compound; space group; theory; result
Bi4As2TeSe3; Cm; MACE-MPA-0 (machine-learned potential); "shear modulus (VRH average) 12.80 GPa; E_VRH 32.63 GPa; Poisson's ratio (Voigt–Reuss–Hill average) 0.274; polycrystalline longitudinal sound velocity 2.353 km/s; polycrystalline transverse sound velocity 1.312 km/s; Debye temperature from elastic constants 139.8 K"
InAlSe2; C2/m; PET-OMAD-S (machine-learned potential); "shear modulus (VRH average) 12.65 GPa; E_VRH 31.86 GPa; Poisson's ratio (Voigt–Reuss–Hill average) 0.259; polycrystalline longitudinal sound velocity 2.973 km/s; polycrystalline transverse sound velocity 1.695 km/s; Debye temperature from elastic constants 184.1 K"
TiFeIrAl; F-43m; PET-OMat-S (machine-learned potential); "shear modulus (VRH average) 115.5 GPa; E_VRH 291.6 GPa; C11 356.7 GPa; C12 128.3 GPa; C44 116.4 GPa; ω_max(Γ) of the simulation cell 330.1 cm^-1"
C5N4; R3c; rev-vdW-DF2; "shear modulus (VRH average) 8.72 GPa; E_VRH 20.06 GPa; C11 20.60 GPa; C12 2.22 GPa; C13 2.83 GPa"